DFT results

Crystal  Symmetry  System  Theory  Remark  Result
ZnNiAs  No. 31  -  AM05  doubtful: it includes the strain energy of another functional's geometry  energy relative to the F-43m structure 17.35 meV/atom
InAlAs (In fraction 0.25)–InAlAs (In fraction 0.125) heterointerface, strained to GaAs (001)  -  -  HSE06 with spin–orbit coupling  -  electron barrier from the first layer into the second -0.0307 eV; hole barrier from the first layer into the second 0.109 eV; calculated first layer's gap 1.79 eV; calculated second layer's gap 1.87 eV
PtMn₂S₆  No. 12  -  r2SCAN+rVV10  -  elastic constant (C46) 23.2 GPa
AlGaB₂N₄  No. 160  -  r²SCAN  -  formation energy -0.88 eV per atom
Hg2SeS  I-42d  electrons  HSE06 with spin–orbit coupling  -  highest power factor over relaxation time (300 K) 0.47 ×10¹⁰ W/(m K² s); highest power factor over relaxation time (600 K) 1.7 ×10¹⁰ W/(m K² s); highest power factor over relaxation time (900 K) 3.5 ×10¹⁰ W/(m K² s)
SnNiPtSc  No. 216  -  MS2  -  density of states within about 0.2 eV of the Fermi level 0.551 states/eV per atom; mean Fermi velocity 4.812 10⁵ m/s
Al0.3125Ga0.6875N/In0.0625Al0.6875Ga0.25N on Al0.75Ga0.25N(0001)  -  -  HSE06 with spin–orbit coupling  this method failed a lab check: barrier for holes  hole barrier from the first layer into the second 0.126 eV
Ti₂Zr₂GeSi  No. 99  (001) biaxial strain, ε = -1%  PET-OMat-S (machine-learned potential)  -  lowest optical phonon at the zone centre (negative if imaginary) 124.8 cm⁻¹
CoFe₆Ge  No. 166  -  r²SCAN  -  plasma frequency 5.31 eV; rms Fermi velocity 4.79 ×10⁵ m/s; resistivity times mean free path 11.1 ×10⁻¹⁶ Ω m²; lowest plasma frequency 5.05 eV; highest plasma frequency 5.44 eV; resistivity times mean free path along best axis 10.4 ×10⁻¹⁶ Ω m²
PdPuI6  C2/m  -  HSE  -  calculated least direct gap 0.85 eV
low quartz (SiO₂)  -  S_{O}-C_{O} complex  HSE  -  transition level above valence band (+1/0) 3.58 eV; transition level below conduction band (+1/0) 4.21 eV
WMoTa₁₀  No. 12  -  GGA-PBEsol  -  lowest optical phonon at the zone centre (negative if imaginary) 70.85 cm⁻¹
V₃Fe₂ZnO₁₁  No. 2  -  r2SCAN+U  -  calculated least direct gap 0.70 eV
Ag2HgPbS2TeSe  P1  -  TASK  -  calculated band gap 0.00 eV
CuS₃O₉  No. 9  -  r²SCAN  -  elastic constant (C44) 23.0 GPa; elastic constant (C55) 19.3 GPa; elastic constant (C66) 14.5 GPa; elastic constant (C15) -8.7 GPa; elastic constant (C25) 2.4 GPa; elastic constant (C35) 0.3 GPa
defect chalcopyrite Ga₂MnS₄  -  temperature: 300, mass of: S, mass: 79.0  Boltzmann equation in the hybrid HSE06, with S's mass set to 79  without scattering by spins  mean lattice thermal conductivity at 300 K by the Boltzmann equation in HSE06, with one element's mass changed 8.17 W/(m K); lattice thermal conductivity in its best direction at 300 K by the Boltzmann equation in HSE06, with one element's mass changed 10.13 W/(m K); lattice thermal conductivity in its worst direction at 300 K by the Boltzmann equation in HSE06, with one element's mass changed 7.19 W/(m K); ratio of the best direction's lattice thermal conductivity to the worst's at 300 K by the Boltzmann equation in HSE06, with one element's mass changed 1.41; mean lattice thermal conductivity with one isotope of each element at 300 K by the Boltzmann equation in HSE06, with one element's mass changed 8.25 W/(m K); lattice thermal conductivity along a at 300 K by the Boltzmann equation in HSE06, with one element's mass changed 7.19 W/(m K)
La₂GeSi  No. 38  -  r²SCAN  -  plasma frequency 2.88 eV; rms Fermi velocity 3.57 ×10⁵ m/s; resistivity times mean free path 22.0 ×10⁻¹⁶ Ω m²; lowest plasma frequency 2.48 eV; highest plasma frequency 3.29 eV; resistivity times mean free path along best axis 17.8 ×10⁻¹⁶ Ω m²
Fe₂CdO₄  No. 141  Va_{O}[0], 28-atom supercell, referenced to the pure elements  GGA-PBEsol  doubtful: the cells may be in different spin or electronic states, so their differences needn't come from the stated change  formation energy 2.77 eV
Cu₂GeS₃  No. 44  (100) surface plane, 9.4 Å thick film  HSE  -  surface electron affinity 4.81 eV
NbHf₄N₅  No. 87  -  r²SCAN  -  plasma frequency 6.57 eV; rms Fermi velocity 9.24 ×10⁵ m/s; resistivity times mean free path 10.8 ×10⁻¹⁶ Ω m²; lowest plasma frequency 4.79 eV; highest plasma frequency 9.15 eV; resistivity times mean free path along best axis 5.71 ×10⁻¹⁶ Ω m²
Li₆O₅PBr  No. 216  -  HSE  -  calculated band gap 7.06 eV
Na5SnP3  P21/c  -  r²SCAN  -  vibrational free energy (50 K) 31 meV/atom; vibrational free energy (100 K) 27 meV/atom; vibrational free energy (200 K) 8 meV/atom; vibrational free energy (298 K) -22 meV/atom; vibrational free energy (600 K) -157 meV/atom; vibrational free energy (1000 K) -395 meV/atom
Al₅Ti₃  No. 65  -  r²SCAN  -  unscreened plasma energy of free electrons 3.85 eV; least unscreened plasma energy over polarisations 3.77 eV; lowest plasmon 16.57 eV; plasmonic quality −ε1/ε2 at 633 nm 0.06; sunlight absorbed by an opaque piece 41 %; daylight through a 10 nm film 25 %
Pb₄Cs₃F₁₂  No. 229  -  r²SCAN  -  unscreened plasma energy of free electrons 1.99 eV; lowest plasmon 1.20 eV; interband onset 5.03 eV; width of clear window above plasmon 3.83 eV; sunlight absorbed by an opaque piece 81 %; daylight through a 10 nm film 99 %